Y₂PtAl₆Ge₄ [R3̄m]
functional: r2SCAN
C11: 167 GPa
C12: 59.4 GPa
C13: 48.1 GPa
C33: 155 GPa
C44: 54.6 GPa
C14: 11.2 GPa

AgI (100) (F4̄3m)/CuNbO₃ (110) (C2/m)
functional: r2SCAN+rVV10 with HSE06 band edges
valence-band edge of AgI above that of CuNbO₃: 0.901 eV
conduction-band edge of AgI above that of CuNbO₃: 0.936 eV

InRh₄Te₈ [F4̄3m]
functional: r2SCAN+rVV10
bulk modulus B: 55 GPa

TlAg₃Br₆Cl₂ [C2/m]
functional: r2SCAN+rVV10
D(EF) with spin-orbit interaction: 0.73 per eV per atom